DFT results

Mo3InO9 in P6mm, No. 183
functional: optB88-vdW
remark: another spin order may be lower
net moment per formula unit: 0.78 μB

VWO5 in P4/n
functional: r2SCAN+U+rVV10
net moment per formula unit: 0.00 μB